We ran r2SCAN meta-GGA on Mg₈PtCu₂ (space group C2/m, monoclinic) and found that its reflectivity at 450 nm is 74 %, its reflectivity at 550 nm is 79 %, its reflectivity at 633 nm is 77 % and its reflectivity at 650 nm is 75 %.

When SrNiMnZn (space group R3m) is calculated with GGA-PBEsol, the lowest zone-center optical phonon frequency (negative if imaginary) is 57.97 cm-1.

We ran r2SCAN meta-GGA on the (101̄) surface of ordered Mg₀.₈Zn₀.₂Se (space group P2₁, monoclinic) and found that its surface energy per unit area is 0.5 J/m2.

When CrAm₂TaO₆ (space group C2/m, monoclinic) is calculated with r²SCAN+U, the E_form is -3.0 eV atom⁻¹.

We ran r2SCAN meta-GGA on the (010) surface of LaSbP₂ (space group Cm, monoclinic) (film 15.9 angstroms in thickness) (remark: doubtful: the cells may differ in a second way, such as a distortion that only some of them made, so their differences needn't come from the stated change) and found that its minimum atomic pair distance r_min is 2.383 Å.

When electrons in the conduction band of Sm₄O₄Se₃ (space group Amm2, orthorhombic) is calculated with r²SCAN with spin–orbit coupling, the Seebeck coefficient (1e+18 cm⁻³ doping, 600 K) is -587 μV K⁻¹, the Seebeck coefficient (1e+19 cm⁻³ doping, 600 K) is -390 μV K⁻¹, the Seebeck coefficient (1e+20 cm⁻³ doping, 600 K) is -207 μV K⁻¹ and the Seebeck coefficient (1e+21 cm⁻³ doping, 600 K) is -65 μV K⁻¹.

We ran PBEsol+DMFT on ε-Fe₃Ge and found that its long-time d-shell moment in the paramagnet (maximum over sites) is 1.371 Bohr magnetons, its max. d-shell μ_inst is 2.134 Bohr magnetons and its quasiparticle mass enhancement is 3.436.

When Cs₃Ta₂NbO₉ (space group Cmmm, orthorhombic) is calculated with SevenNet-l3i5 (machine-learned potential), the lowest zone-center optical phonon frequency (negative if imaginary) is -291.3 cm-1.

When ScGa2Al6 (space group C2/m) is calculated with r2SCAN meta-GGA, the Sc 3d PDOS at EF (states/eV/Sc atom) is 0.90, the Ga 4s PDOS at EF (states/eV/Ga atom) is 0.064, the Ga 4p PDOS at EF (states/eV/Ga atom) is 0.29 and the Al 3p PDOS at EF (states/eV/Al atom) is 0.26.

When CsUTe₂F (space group P2₁/m, monoclinic) is calculated with r²SCAN+rVV10, the mean atomic volume is 37 Å³ per atom.

We ran the study of doping limits (r²SCAN+rVV10, against HSE06's band edges) on Bi₂SnSe₄ (space group R3̄m, rhombohedral) and found that its n-type Fermi-level pinning position below the conduction band edge is 0.10 eV, its EF − EV at the p-type doping limit is 0.37 eV and its larger of the doping-limit offsets EC − E_lim(n) and E_lim(p) − EV is 0.37 eV.

We ran r2SCAN meta-GGA on Y3CoGa3Ge2 (space group P-62m) and found that its E_form is -0.7 eV atom⁻¹.

We ran HSE06 hybrid DFT on NaGaTe₂ (space group Cccm, orthorhombic) and found that its calculated density is 4.488 g/cm^3, its average nearest-neighbor distance is 2.784 Å, its lattice constant a is 5.075 Å, its b lattice parameter is 14.56 Å, its lattice constant c is 6.968 Å and its mean bond length between the Na site and its 12 nearest neighbours is 3.854 Å.

We ran r²SCAN+rVV10 on PrPd₂In (space group Fm3̄m, cubic) and found that its calculated density is 9.51 g/cm^3, its energy relative to competing phases is 80 meV per atom and its DOS at the Fermi level is 0.59 per eV per atom.

We ran r2SCAN meta-GGA on Ti5Ir (space group Cmmm) and found that its mean atomic volume is 16 Å³ per atom.

When Tl₂LaCeS₄ (space group P2/m, monoclinic) is calculated with r²SCAN+rVV10, the site-projected magnetic moment of Ce is 0.99 Bohr magnetons.

When the (001) surface of NbAu (space group Cmme, orthorhombic) (terminated by Au over Nb) is calculated with r2SCAN meta-GGA, the surface energy per unit area is 1.1 J/m2.

When TlCeNbO₅ (space group C2/c, monoclinic) is calculated with r2SCAN meta-GGA, the energy above hull (E_hull) is 101 meV per atom, the cohesive energy is 6.08 eV atom⁻¹, the calculated density is 5.87 g/cm^3 and the formation energy per atom including spin-orbit coupling is -2.725 eV atom⁻¹.

When RhRuO₄ (space group Cmmm, orthorhombic) is calculated with r2SCAN meta-GGA, the highest spin moment in any atom-centred sphere is 0.38 Bohr magnetons.

We ran MACE-MPA-0 (machine-learned potential) on a Sn substitutional on P (Sn_P) (site 2 of 2) in In₃PSb₂ (space group P3m1, trigonal) (1 out of 6) and found that its substitutional energy is 0.2 eV.

We ran r2SCAN meta-GGA on ZrIn₂Ga (space group I4/mmm, tetragonal) (remark: without LO-TO splitting) and found that its highest-frequency Γ mode without LO–TO splitting is 191 cm-1.

We ran r²SCAN with HSE06 band edges on a S interstitial (Sᵢ) in hexagonal Y₂O₂S (under the most favorable growth conditions for the defect) (remark: further charges may be stable) and found that its E_form at the VBM (q = 0) is 3.44 eV.

We ran r²SCAN+D3(BJ) on hexagonal HgO (+0.75% equibiaxial strain in (101̄0)) (remark: doubtful) and found that its hole effective mass mh* harmonically averaged over directions is 1.577 m₀.

When C₃₃H₃₄BLiN₂O₆ (space group P1, triclinic) is calculated with r²SCAN+rVV10 shifted to the HSE06 gap, the n∞ is 1.72, the ε∞ is 2.97, the refractive index n (λ = 589 nm) is 1.76, the long-wavelength Δn is 0.186, the birefringence Δn at 589 nm is 0.206 and the Abbe value is 26.

When ZrAgIn (space group P-6m2) is calculated with r2SCAN meta-GGA, the unscreened intraband plasma energy is 2.40 eV, the unscreened plasma energy (minimum over polarisation directions) is 1.94 eV, the position of the lowest plasmon resonance is 12.97 eV, the Q_LSP (−ε′/ε″) at 633 nm is 0.05, the solar absorptance αs (opaque) is 46 % and the VLT (10 nm film) is 29 %.

We ran r2SCAN meta-GGA on TaMn₄Ni₁₅ (space group P4/mmm, tetragonal) and found that its magnetic polarization J is 1.12 T and its degree of spin polarisation at the Fermi energy is -38 %.

When half-Heusler HfPtGe (space group F-43m) is calculated with r2SCAN meta-GGA, the ratio of bulk to shear moduli (K/G) is 2.42, the longitudinal speed of sound is 4.46 km/s, the shear wave velocity is 2.30 km/s, the Debye sound velocity vD is 2.58 km/s, the Debye temperature TD is 286 K and the lower limit of lattice thermal conductivity is 0.70 W/(m·K).

We ran r2SCAN meta-GGA on HgZn₂Te₃ (space group I4̄m2, tetragonal) and found that its electron effective mass m* is 0.07 m₀.

We ran PET-MAD-S 1.6 (machine-learned potential) on MgTiRuIr (space group F4̄3m, cubic) (-1% equibiaxial strain in (111)) (remark: without LO-TO splitting) and found that its highest-frequency Γ mode without LO–TO splitting is 338 cm-1.

When BaAg₂In₃ (space group Cmcm, orthorhombic) is calculated with r2SCAN meta-GGA, the ρλ along the worst axis is 72.8 ×10⁻¹⁶ Ω m².

When full-Heusler Ba₂AuSb is calculated with HSE06 hybrid DFT, the theoretical Eg^dir is 1.34 eV, the theoretical SOC-corrected band gap is 0.90 eV and the theoretical smallest same-k valence-to-conduction gap with SOC is 1.10 eV.

When Cs2TiI2Cl4 (space group I4/mmm) is calculated with r²SCAN+rVV10, the absolute value of the nuclear quadrupole coupling constant of titanium is 21.1 MHz, the highest Ti NQR frequency is 4.52 MHz, the I-site Vzz is 31.6 ×10²¹ V/m², the asymmetry parameter of the electric field gradient at I is 0.00, the absolute value of the nuclear quadrupole coupling constant of iodine is 526 MHz and the highest I NQR frequency is 158 MHz.